According to r2SCAN+rVV10 with HSE06 band edges, tetragonal Ga$_{2}$AsP(100) [zincblende (110)] with a cubic AlP(110) overlayer, coincidence cell 3 (remark: this method missed its lab check) has a band offset VBM(AlP) − VBM(Ga$_{2}$AsP) of -1.01 eV and a band offset CBM(AlP) − CBM(Ga$_{2}$AsP) of -0.50 eV.
At the r2SCAN level, triclinic WO$_{3}$ (100) in P-1 shows a γ$_{surf}$ of 1.00 J m⁻².
According to r2SCAN+rVV10 shifted to the HSE06 gap, PtHI in Ama2 has a calculated onset–gap separation (E$_{onset}$ − E$_{gap}$) of 0.21 eV, a photon energy hν at the 10 per micron onset of direct absorption of 2.52 eV, a direct absorption coefficient at 589 nm of 0.00 per μm and a η$_{max}$ of an ideal 0.5 μm thick solar cell (direct transitions only) of 14.0 %.
At the r2SCAN level, SrPdPt2Ge2 in P-3m1 shows an average atomic basin volume of strontium from Bader analysis of 18.9 Å3, an average atomic basin volume of palladium from Bader analysis of 15.8 Å3, an average atomic basin volume of platinum from Bader analysis of 23.9 Å3 and an average atomic basin volume of germanium from Bader analysis of 16.8 Å3.
According to r2SCAN+U, tetragonal CuCoAlO4 in P4122, no. 91 (temp. 600 K) has a median mean free path of heat-carrying phonons of 61 nm, a thermal-conductivity-weighted median phonon group velocity of 4.2 km/s and a median lifetime of heat-carrying phonons of 13 ps.
At the r2SCAN level, InAu$_{2}$Tb$_{2}$ in P4/mbm shows a hyperbolic window width of 0.00 eV and an avg. Im ε$_{inter}$ for λ from 800 to 2500 nm of 39.
At the r2SCAN+rVV10 level, a neutral Ba vacancy in BaBi3 in Pm-3m (Ba-rich) shows a formation energy of the unrelaxed defect of 3.81 eV.
At the r2SCAN level, B2 BeCo (remark: the magnetic order is undecided) shows a site magnetic moment (max.) of 0.51 μB, a net magnetization of 0.31 T, a modulus of the electron spin polarization P(E$_{F}$) of 64 % and an E(lowest non-FM order) − E(FM) of 3.1 meV per magnetic atom.
At the r2SCAN level, Hf$_{3}$ScSi$_{4}$ in Pm shows an Im ε$_{inter}$ at ħω = 0.5 eV of 50, an Im ε$_{inter}$ at ħω = 0.75 eV of 40, an Im ε$_{inter}$ at ħω = 1 eV of 34, an Im ε$_{inter}$ at ħω = 1.25 eV of 28, an Im ε$_{inter}$ at ħω = 1.5 eV of 23 and an Im ε$_{inter}$ at ħω = 2 eV of 18.
At the r2SCAN+rVV10 and r2SCAN level, SnKSb in P6$_{3}$mc shows a hole Fröhlich parameter α$_{h}$ of 0.329, an E$_{b}$ (hole polaron) of 5.3 meV, an effective mass of the hole polaron of 0.34 mₑ and a mean polar LO phonon energy of 16 meV.
According to r2SCAN, CsRb(O2)2 in C2/m has an energy above the convex hull of 2 meV/atom, an atomisation energy per atom of 3.08 eV per atom and a density of 3.64 g/cm^3.
At the r2SCAN level, Ag$_{4}$Mg$_{7}$Ca$_{3}$ in C2/m shows a modulus of rigidity of 13.6 GPa, a Young's modulus (Y) of 36.9 GPa, a Poisson's ratio ν of 0.36, a density of 3.60 g/cm^3, a bulk modulus of elasticity of 41.8 GPa and an elastic anisotropy index Aᵁ of 4.6.
At the r2SCAN with hybrid band edges level, an a-SiO$_{1.71}$N$_{0.19}$ gate dielectric on 4H-SiC (remark: a learned potential made the glass) shows a valence band offset (barrier for holes) of 2.27 eV.
According to r2SCAN, MoNb$_{2}$Si$_{2}$ in P4/mbm has an atomic volume of 15.3 Å³ per atom.
According to HSE06, Fe$_{2}$MgO$_{4}$ in Fd-3m has an electronic dielectric constant of 4.29, an optical refractive index of 2.07, an optical anisotropy Δn of 0.000, a normal-incidence reflectivity from ε$_{∞}$ of 0.122 and an electronic polarizability of 9.48 Å³ per formula unit. In the lab, it shows a refractive index of 2.38 (magnesioferrite, approximate, artificial).
At the HSE06 + spin-orbit coupling level, ordered CdSnSb$_{1.5}$As$_{0.5}$ in C2 shows a thermopower S (undoped, best-conducting direction, 300 K) of -84 μV K⁻¹, a thermopower S (undoped, best-conducting direction, 600 K) of -68 μV K⁻¹, a thermopower S (undoped, best-conducting direction, 900 K) of -61 μV K⁻¹, an intrinsic thermopower along the second most conductive direction at 300 K of -97 μV K⁻¹, an intrinsic thermopower along the second most conductive direction at 600 K of -75 μV K⁻¹ and an intrinsic thermopower along the second most conductive direction at 900 K of -73 μV K⁻¹.